Calculated properties

Crystal & Symmetry & Case & Method & Remark & Result \\
\hline
GeSeS & P21/c & F on Se's site & r2SCAN+rVV10 with HSE06 band edges & - & transition level above valence band (+1/0) 1.14 eV; transition level below conduction band (+1/0) 1.47 eV; transition level above valence band (0/-1) 1.36 eV; transition level below conduction band (0/-1) 1.25 eV \\
C14H14N12O6Zn & P-1, triclinic & H vacancy (V_{H}), site 2i at 0.1 0.56 0.29 & r2SCAN+rVV10 with HSE06 band edges & - & transition level above valence band (+1/0) 0.52 eV; transition level below conduction band (+1/0) 3.62 eV; transition level above valence band (0/-1) 3.03 eV; transition level below conduction band (0/-1) 1.11 eV \\
4H-SiC & - & C self-interstitial (C_{i}) & r2SCAN with HSE06 band edges & - & transition level above valence band (+2/+1) 1.11 eV; transition level below conduction band (+2/+1) 2.04 eV; transition level above valence band (+1/0) 1.60 eV; transition level below conduction band (+1/0) 1.55 eV; transition level above valence band (0/-1) 2.76 eV; transition level below conduction band (0/-1) 0.38 eV \\
Y3BiO7 & P-1, triclinic & Cl substituting for O (Cl_{O}), site 2i at 0.07 0.65 0.62 & r2SCAN with HSE06 band edges & further charges may be stable & transition level above valence band (+1/-1) 1.84 eV; transition level below conduction band (+1/-1) 1.21 eV \\
monoclinic ZrO2 & P21/c, monoclinic & defect pair of C substituting for O and Sr substituting for Zr (C_{O}–Sr_{Zr}) & HSE06 & - & transition level above valence band (-2/-4) 3.88 eV; transition level below conduction band (-2/-4) 1.33 eV \\
Bi14O16(SeO4)5 & C2 & F on O's site, site 4c at 0.23 0.22 0.31 & r2SCAN with HSE06 band edges & - & transition level above valence band (+1/-1) 1.83 eV; transition level below conduction band (+1/-1) 2.03 eV \\
Cu2CdGeTe2Se2 & C2, monoclinic & Cu vacancy (V_{Cu}) & HSE06 & - & transition level above valence band (0/-1) 0.04 eV; transition level below conduction band (0/-1) 0.75 eV \\
MgZn7O8 & P3m1 & Cl on O's site, site 1b at 1/3 2/3 0.88 & r2SCAN with HSE06 band edges & further charges may be stable & transition level above valence band (+1/0) 2.77 eV; transition level below conduction band (+1/0) 0.04 eV \\
SrAu2S2 & I41/amd & S vacancy & r2SCAN+rVV10 with HSE06 band edges & - & transition level above valence band (+2/+1) 0.09 eV; transition level below conduction band (+2/+1) 2.34 eV; transition level above valence band (+1/0) 0.20 eV; transition level below conduction band (+1/0) 2.23 eV; transition level above valence band (0/-2) 2.02 eV; transition level below conduction band (0/-2) 0.41 eV \\
RhSbAs & P21/c, monoclinic & C substituting for As (C_{As}) & HSE06 & further charges may be stable & transition level above valence band (+1/-1) 0.13 eV; transition level below conduction band (+1/-1) 0.46 eV \\
PtS2 & R-3m, rhombohedral & Pt self-interstitial (Pt_{i}) & r2SCAN+rVV10 with HSE06 band edges & - & transition level above valence band (+2/+1) 0.89 eV; transition level below conduction band (+2/+1) 1.18 eV; transition level above valence band (+1/0) 1.16 eV; transition level below conduction band (+1/0) 0.91 eV \\
AgMoO2(PO4) & P21/c, monoclinic & O vacancy (V_{O}), site 4e at 0.04 0.16 0.76 & DD-RSH-CAM & - & transition level above valence band (+2/+1) 1.90 eV; transition level below conduction band (+2/+1) 2.92 eV \\